Computed values

ordered Ga<sub>0.5</sub>Al<sub>0.5</sub>Sb [P-4m2] by PET-OMAD-S (machine-learned potential) -> entropy at 298.15 K 72.20 J/(mol K)
PdSi [P4/nmm] by r²SCAN -> entropy at 298.15 K 59.46 J/(mol K)
B2AsP [P-4m2] by r²SCAN -> entropy at 298.15 K 49.76 J/(mol K)
Al<sub>2</sub>ZrGe [I4/mmm] by GGA-PBEsol -> entropy at 298.15 K 114.04 J/(mol K)
RbO<sub>3</sub>Br [R3m] by GGA-PBEsol -> entropy at 298.15 K 157.60 J/(mol K) [experimental value: standard entropy 161 J/(mol K) (298.15 K)]
B<sub>5</sub>N<sub>4</sub>Sb [I-4] by r²SCAN -> entropy at 298.15 K 81.79 J/(mol K)
NaSbN<sub>2</sub> [R-3m] by PET-OMAD-S (machine-learned potential) -> entropy at 298.15 K 76.76 J/(mol K)
IrSb [P6<sub>3</sub>/mmc] by GGA-PBEsol -> entropy at 298.15 K 82.96 J/(mol K)
YInSc<sub>2</sub>N<sub>4</sub> [R-3m] by PET-OMAD-S (machine-learned potential) -> entropy at 298.15 K 153.76 J/(mol K)
TiRuNiAl [P4mm] by GGA-PBEsol -> entropy at 298.15 K 105.88 J/(mol K)
AlCu<sub>3</sub> [P6<sub>3</sub>/mmc] by r²SCAN -> entropy at 298.15 K 119.60 J/(mol K)
YVB4 [P6/mmm] by GGA-PBEsol -> entropy at 298.15 K 71.22 J/(mol K)
NbTiSr<sub>2</sub>O<sub>6</sub> [I4/m] by GGA-PBEsol -> entropy at 298.15 K 217.7 J/(mol K)
hexagonal Be<sub>3</sub>N<sub>2</sub> by GGA-PBEsol -> entropy at 298.15 K 40.365 J/(mol K) [experimental value: Be3N2 (Ia-3): standard entropy 33.4 J/(mol K) (298 K)]
PbSe [P63/mmc] by PET-OMAD-S (machine-learned potential) -> entropy at 298.15 K 104.84 J/(mol K) [experimental value: PbSe (clausthalite, Fm-3m): standard entropy 97.9 J/(mol K) (298 K)]
VS [P-6m2] by PET-OMAD-S (machine-learned potential) -> entropy at 298.15 K 38.62 J/(mol K) [experimental value: VS (B8, P63/mmc): standard entropy 60.7 J/(mol K) (298 K)]
LiCsSe [P4/nmm] by PET-OMAD-S (machine-learned potential) -> entropy at 298.15 K 120.39 J/(mol K)
La2PAs [R-3m] by r²SCAN -> entropy at 298.15 K 146.60 J/(mol K)
CaSr<sub>2</sub>Te<sub>3</sub> [P-3m1] by r²SCAN -> entropy at 298.15 K 264.42 J/(mol K)
2H-SiC [P6<sub>3</sub>mc], initial structure: wurtzite by r²SCAN -> entropy at 298.15 K 16.304 J/(mol K) [experimental value: SiC (hexagonal, P63mc): standard entropy 16.5 J/(mol K) (298 K)]
Be<sub>2</sub>CaN<sub>2</sub> [I4/mcm] by GGA-PBEsol -> entropy at 298.15 K 68.55 J/(mol K)
MgMoN2 [P63/mmc], at 6 GPa by r²SCAN -> entropy at 298.15 K 46.48 J/(mol K)
Tl<sub>2</sub>Se<sub>5</sub> [I4/m] by GGA-PBEsol -> entropy at 298.15 K 324.38 J/(mol K)
PtPd [P-6m2] by r²SCAN -> entropy at 298.15 K 82.94 J/(mol K)
WC-type NbN [P-6m2], at 2.5 GPa by r²SCAN -> entropy at 298.15 K 27.80 J/(mol K) [experimental value: NbN (phase not stated) at ambient pressure: standard entropy 8.25 cal/(mol K) (298 K)]
β-TeO<sub>3</sub>, at a pressure of 4 GPa by r²SCAN -> entropy at 298.15 K 59.12 J/(mol K) [experimental value: TeO3 (R-3c) at ambient pressure: standard entropy 63.48 J/(mol K) (298 K)]
Sr<sub>2</sub>BaS<sub>3</sub> [P-3m1] by r²SCAN -> entropy at 298.15 K 214.68 J/(mol K)
In<sub>3</sub>PAsSb [P3m1] by PET-OMAD-S (machine-learned potential) -> entropy at 298.15 K 235.68 J/(mol K)
B<sub>2</sub>AsBi [P-4m2] by GGA-PBEsol -> entropy at 298.15 K 85.24 J/(mol K)
HfSeH<sub>2</sub> [R3m] by GGA-PBEsol -> entropy at 298.15 K 69.12 J/(mol K)
GaCdAsS [R3m] by r²SCAN -> entropy at 298.15 K 135.08 J/(mol K)
PdB [P-3m1] by r²SCAN -> entropy at 298.15 K 41.86 J/(mol K)